Calculated properties

| Crystal | Symmetry | System | Functional | Remark | Result |
|---|---|---|---|---|---|
| Ce2Pd2Cd | P4/mbm | - | DFT (r2SCAN) | - | mean Bader charge (Ce) 1.41 e; mean Bader charge (Pd) -1.18 e; mean Bader charge (Cd) -0.47 e |
| trigonal Ca2SrO3 | P-3m1 | at a temperature of 600 K | DFT (r2SCAN) | - | frequency below which heat is carried in 100 nm grains (50%) 118 cm-1; frequency below which heat is carried in 100 nm grains (90%) 302 cm-1 |
| monoclinic ZrPO4 | Cm | at a temperature of 300 K | DFT (r2SCAN) | - | cubic forces at classical thermal displacements percent of harmonic 13; four phonon percent of heat carrying phonons scattering 15; tunnelling percent of conductivity 5 |
| orthorhombic YMgNO | Pmc21 | - | SevenNet-0 (machine-learned potential) | without LO-TO splitting | highest zone-center phonon frequency 498 cm⁻¹ |
| orthorhombic ZnGe2P | Pmm2 | - | DFT (r2SCAN) | - | states at the Fermi level per eV per atom of its element (Zn 3d) 0.014; states at the Fermi level per eV per atom of its element (Ge 4s) 0.012; states at the Fermi level per eV per atom of its element (Ge 4p) 0.20; states at the Fermi level per eV per atom of its element (P 3p) 0.17 |
| cubic AlFe2Ge | Fm-3m | - | DFT-PBEsol | - | net magnetic moment 0.06 μB per atom |
| orthorhombic GaSbSe3 | Pnma | - | a calculation of effective masses (r²SCAN on HSE06+D3's structure, without spin-orbit coupling) | - | electron mass in the lightest direction 0.47 mₑ; electron mass in the heaviest direction 1.22 mₑ; density-of-states mass of the electrons 0.60 mₑ; electrons' distance to the next band at their edge 0.75 eV; electrons' least distance to the next band, among the states near their edge 0.39 eV; distance from the electrons' edge to the other spin's 0.00 eV |
| Ag2HgSiTe4 | Pmn21 | - | DFT-PBEsol | - | bulk modulus 47 GPa |